Calculated properties

Q: What does r²SCAN+rVV10 give for KLiCeSe3 in #11?
A: The field gradient Vzz (K) is -0.57 ×10²¹ V/m², the field gradient's asymmetry (K) is 0.59, the quadrupole coupling size (K) is 0.824 MHz, the highest NQR line (K) is 0.435 MHz, the field gradient Vzz (Li) is 0.039 ×10²¹ V/m² and the field gradient's asymmetry (Li) is 0.91.

Q: What does DFT-r2SCAN give for CsAu5Ga9 in P63/mmc?
A: The field gradient Vzz (Cs) is -4.49 ×10²¹ V/m², the field gradient's asymmetry (Cs) is 0.00, the quadrupole coupling size (Cs) is 0.372 MHz and the highest NQR line (Cs) is 0.080 MHz.

Task: estimate the DFT-r2SCAN result for SrZn2InGe in #107.
Answer: field gradient Vzz (Sr) 1.92 ×10²¹ V/m², field gradient's asymmetry (Sr) 0.00, quadrupole coupling size (Sr) 14.2 MHz, highest NQR line (Sr) 2.36 MHz, field gradient Vzz (Zn) -3.24 ×10²¹ V/m² and field gradient's asymmetry (Zn) 0.31

Q: What does DFT-r2SCAN give for Ca2GeN2 in P42/mbc?
A: The field gradient Vzz (Ge) is 18.3 ×10²¹ V/m², the field gradient's asymmetry (Ge) is 0.31, the quadrupole coupling size (Ge) is 86.8 MHz and the highest NQR line (Ge) is 14.4 MHz.

Q: What does r²SCAN+rVV10 give for SiCH2Cl3 in P21/c?
A: The field gradient Vzz (Si) is -5.59 ×10²¹ V/m², the field gradient's asymmetry (Si) is 0.02, the field gradient Vzz (C) is 1.07 ×10²¹ V/m² and the field gradient's asymmetry (C) is 0.40.

Task: estimate the DFT-r2SCAN result for SrPt2Al4 in Pnma.
Answer: field gradient Vzz (Sr) 4.48 ×10²¹ V/m², field gradient's asymmetry (Sr) 0.59, quadrupole coupling size (Sr) 33.1 MHz and highest NQR line (Sr) 5.35 MHz

Q: What does DFT-r2SCAN give for YPdPtAl in #164?
A: The field gradient Vzz (Y) is -5.34 ×10²¹ V/m², the field gradient's asymmetry (Y) is 0.00, the field gradient Vzz (Pd) is -1.71 ×10²¹ V/m², the field gradient's asymmetry (Pd) is 0.00, the quadrupole coupling size (Pd) is 27.2 MHz and the highest NQR line (Pd) is 8.17 MHz.

Task: estimate the r²SCAN+U result for CaCrSi2O6 in #15.
Answer: field gradient Vzz (Ca) -5.20 ×10²¹ V/m², field gradient's asymmetry (Ca) 0.58, quadrupole coupling size (Ca) 5.13 MHz, highest NQR line (Ca) 1.06 MHz, field gradient Vzz (Cr) 9.73 ×10²¹ V/m² and field gradient's asymmetry (Cr) 0.06